{"compound": "LaYAg2As4", "space_group": "P4mm", "method": "r2SCAN", "E_above_hull [meV/atom]": 44, "atomization energy per atom [eV atom⁻¹]": 4.05, "DOS(E_F) [per eV per atom]": 0.22, "γ_band [mJ/(mol K²)]": 4.16, "mass per unit volume [g/cm³]": 7.15}
{"compound": "Pd3Cu2Zn4", "space_group": "C2/m", "method": "r2SCAN", "E_above_hull [meV/atom]": 75, "atomization energy per atom [eV atom⁻¹]": 3.24, "DOS(E_F) [per eV per atom]": 0.28, "γ_band [mJ/(mol K²)]": 5.85, "mass per unit volume [g/cm³]": 9.66}